Within r²SCAN, dilithium peroxide (P4$_{2}$/mmc, tetragonal) is found to have a conventional cell volume (4 atoms) of 41.39 Å³ and a volume per atom of 10.35 Å³. Within rVV10, FeOI (P2/c, monoclinic) is found to have a volume of the conventional unit cell of 123.8 Å³, a number of formula units Z of 2 and a volume per atom of 20.64 Å³.